Simulation summary

Task: estimate the r²SCAN result for Sc6IrAg5 [Immm].
Answer: plasma frequency 4.16 eV, rms Fermi velocity 4.30 ×10⁵ m/s, resistivity times mean free path 12.9 ×10⁻¹⁶ Ω m², lowest plasma frequency 3.49 eV, highest plasma frequency 4.73 eV and resistivity times mean free path along best axis 10.4 ×10⁻¹⁶ Ω m²

Task: estimate the r²SCAN result for GdY2Cu3In3 [No. 38].
Answer: plasma frequency 3.11 eV, rms Fermi velocity 4.49 ×10⁵ m/s, resistivity times mean free path 25.4 ×10⁻¹⁶ Ω m², lowest plasma frequency 2.05 eV, highest plasma frequency 4.39 eV and resistivity times mean free path along best axis 14.1 ×10⁻¹⁶ Ω m²

Q: What does r²SCAN give for La3Ni2In3 [No. 189]?
A: The plasma frequency is 3.29 eV, the rms Fermi velocity is 3.74 ×10⁵ m/s, the resistivity times mean free path is 18.3 ×10⁻¹⁶ Ω m², the lowest plasma frequency is 2.79 eV, the highest plasma frequency is 4.11 eV and the resistivity times mean free path along best axis is 11.3 ×10⁻¹⁶ Ω m².

Task: estimate the r²SCAN result for BaAg2In3 [C2/m].
Answer: plasma frequency 3.72 eV, rms Fermi velocity 6.17 ×10⁵ m/s, resistivity times mean free path 23.1 ×10⁻¹⁶ Ω m², lowest plasma frequency 2.30 eV, highest plasma frequency 4.79 eV and resistivity times mean free path along best axis 13.9 ×10⁻¹⁶ Ω m²

Q: What does r²SCAN give for NiRhCuSb [No. 216]?
A: The plasma frequency is 6.21 eV, the rms Fermi velocity is 5.92 ×10⁵ m/s and the resistivity times mean free path is 7.77 ×10⁻¹⁶ Ω m².

Q: What does r²SCAN give for Mg6Zn5In [P2/m]?
A: The plasma frequency is 8.23 eV, the rms Fermi velocity is 12.6 ×10⁵ m/s, the resistivity times mean free path is 9.51 ×10⁻¹⁶ Ω m², the lowest plasma frequency is 8.04 eV, the highest plasma frequency is 8.39 eV and the resistivity times mean free path along best axis is 9.19 ×10⁻¹⁶ Ω m².

Q: What does r²SCAN give for Zr2RhGa3 [Cm]?
A: The plasma frequency is 3.22 eV, the rms Fermi velocity is 3.45 ×10⁵ m/s, the resistivity times mean free path is 17.8 ×10⁻¹⁶ Ω m², the lowest plasma frequency is 2.82 eV, the highest plasma frequency is 3.76 eV and the resistivity times mean free path along best axis is 13.5 ×10⁻¹⁶ Ω m².

Q: What does r²SCAN give for TiRuAs [No. 62]?
A: The plasma frequency is 2.60 eV, the rms Fermi velocity is 2.25 ×10⁵ m/s, the resistivity times mean free path is 17.5 ×10⁻¹⁶ Ω m², the lowest plasma frequency is 2.25 eV, the highest plasma frequency is 3.05 eV and the resistivity times mean free path along best axis is 13.3 ×10⁻¹⁶ Ω m².

Q: What does r²SCAN give for La4Pd2In5 [No. 10]?
A: The plasma frequency is 3.17 eV, the rms Fermi velocity is 4.04 ×10⁵ m/s, the resistivity times mean free path is 21.3 ×10⁻¹⁶ Ω m², the lowest plasma frequency is 2.61 eV, the highest plasma frequency is 3.90 eV and the resistivity times mean free path along best axis is 15.7 ×10⁻¹⁶ Ω m².

Task: estimate the r²SCAN result for ThCrB4 [No. 55].
Answer: plasma frequency 2.37 eV, rms Fermi velocity 3.23 ×10⁵ m/s, resistivity times mean free path 30.7 ×10⁻¹⁶ Ω m², lowest plasma frequency 1.67 eV, highest plasma frequency 3.02 eV and resistivity times mean free path along best axis 20.1 ×10⁻¹⁶ Ω m²

Q: What does r²SCAN give for Ba2Mg4InSi3 [No. 115]?
A: The plasma frequency is 3.51 eV, the rms Fermi velocity is 6.38 ×10⁵ m/s, the resistivity times mean free path is 31.9 ×10⁻¹⁶ Ω m², the lowest plasma frequency is 0.77 eV, the highest plasma frequency is 4.27 eV and the resistivity times mean free path along best axis is 22.4 ×10⁻¹⁶ Ω m².

Task: estimate the r²SCAN result for NbCoIrAl [No. 216].
Answer: plasma frequency 0.57 eV, rms Fermi velocity 2.11 ×10⁵ m/s, resistivity times mean free path 393 ×10⁻¹⁶ Ω m² and spin polarisation of current 96 %

Task: estimate the r²SCAN result for CaFeB4 [No. 65].
Answer: plasma frequency 0.63 eV, rms Fermi velocity 2.14 ×10⁵ m/s, resistivity times mean free path 328 ×10⁻¹⁶ Ω m², lowest plasma frequency 0.39 eV, highest plasma frequency 0.79 eV and resistivity times mean free path along best axis 215 ×10⁻¹⁶ Ω m²

Task: estimate the r²SCAN result for Sc2TiNi4Si4 [No. 71].
Answer: plasma frequency 2.45 eV, rms Fermi velocity 2.39 ×10⁵ m/s, resistivity times mean free path 22.7 ×10⁻¹⁶ Ω m², lowest plasma frequency 2.08 eV, highest plasma frequency 3.00 eV and resistivity times mean free path along best axis 17.6 ×10⁻¹⁶ Ω m²

Q: What does r²SCAN give for Ca2Cu2Zn [No. 71]?
A: The plasma frequency is 5.02 eV, the rms Fermi velocity is 6.00 ×10⁵ m/s, the resistivity times mean free path is 12.7 ×10⁻¹⁶ Ω m², the lowest plasma frequency is 3.65 eV, the highest plasma frequency is 6.18 eV and the resistivity times mean free path along best axis is 8.72 ×10⁻¹⁶ Ω m².

Task: estimate the r2SCAN+rVV10 result for VAsTe4 [C2/m].
Answer: plasma frequency 2.87 eV, rms Fermi velocity 5.47 ×10⁵ m/s, resistivity times mean free path 37.2 ×10⁻¹⁶ Ω m², lowest plasma frequency 1.23 eV, highest plasma frequency 4.59 eV and resistivity times mean free path along best axis 16.0 ×10⁻¹⁶ Ω m²

Q: What does r²SCAN give for ZrAgZnIn [No. 47]?
A: The plasma frequency is 4.65 eV, the rms Fermi velocity is 4.88 ×10⁵ m/s, the resistivity times mean free path is 12.3 ×10⁻¹⁶ Ω m², the lowest plasma frequency is 4.32 eV, the highest plasma frequency is 4.82 eV and the resistivity times mean free path along best axis is 11.5 ×10⁻¹⁶ Ω m².

Q: What does r2SCAN+rVV10 give for rock-salt CdTe [Fm-3m]?
A: The plasma frequency is 3.33 eV, the rms Fermi velocity is 5.05 ×10⁵ m/s and the resistivity times mean free path is 26.8 ×10⁻¹⁶ Ω m².

Q: What does r²SCAN give for Ti4Mo2C3P3 [No. 15]?
A: The plasma frequency is 2.78 eV, the rms Fermi velocity is 3.29 ×10⁵ m/s, the resistivity times mean free path is 23.2 ×10⁻¹⁶ Ω m², the lowest plasma frequency is 2.47 eV, the highest plasma frequency is 3.00 eV and the resistivity times mean free path along best axis is 20.6 ×10⁻¹⁶ Ω m².

Q: What does r²SCAN give for Cu2VTe3 [No. 12]?
A: The plasma frequency is 1.82 eV, the rms Fermi velocity is 3.17 ×10⁵ m/s, the resistivity times mean free path is 50.0 ×10⁻¹⁶ Ω m², the lowest plasma frequency is 1.34 eV, the highest plasma frequency is 2.41 eV and the resistivity times mean free path along best axis is 29.4 ×10⁻¹⁶ Ω m².

Task: estimate the r²SCAN result for Ba2NiRhIn6 [No. 166].
Answer: plasma frequency 2.39 eV, rms Fermi velocity 5.01 ×10⁵ m/s, resistivity times mean free path 45.3 ×10⁻¹⁶ Ω m², lowest plasma frequency 2.29 eV, highest plasma frequency 2.57 eV and resistivity times mean free path along best axis 41.1 ×10⁻¹⁶ Ω m²

Task: estimate the r²SCAN result for Ni15PdAl4 [No. 123].
Answer: plasma frequency 3.44 eV, rms Fermi velocity 2.94 ×10⁵ m/s, resistivity times mean free path 14.3 ×10⁻¹⁶ Ω m², lowest plasma frequency 2.79 eV, highest plasma frequency 3.72 eV and resistivity times mean free path along best axis 12.3 ×10⁻¹⁶ Ω m²

Q: What does r²SCAN give for Ca4AgIn3 [No. 123]?
A: The plasma frequency is 5.52 eV, the rms Fermi velocity is 8.21 ×10⁵ m/s, the resistivity times mean free path is 14.0 ×10⁻¹⁶ Ω m², the lowest plasma frequency is 4.96 eV, the highest plasma frequency is 5.78 eV and the resistivity times mean free path along best axis is 13.1 ×10⁻¹⁶ Ω m².

Q: What does r²SCAN give for Ti2IrPdCu2In2 [P-4m2]?
A: The plasma frequency is 3.01 eV, the rms Fermi velocity is 3.10 ×10⁵ m/s, the resistivity times mean free path is 17.4 ×10⁻¹⁶ Ω m², the lowest plasma frequency is 2.97 eV, the highest plasma frequency is 3.03 eV and the resistivity times mean free path along best axis is 17.2 ×10⁻¹⁶ Ω m².